DFT results

* Sr2IrZn [R3m]: r2SCAN unit-cell volume (hexagonal axes, Z = 3) 391.3 Å³